Within GW (G0W0 from HSE06), MnWO3 (R-3) is found to have a magnitude of the valence-band-edge exchange splitting of 2.09 eV, an abs(E_CBM↑ − E_CBM↓) of 0.69 eV, a quasiparticle renormalization factor Z at the VBM of 0.72 and a quasiparticle residue at the bottom of the conduction band of 0.74.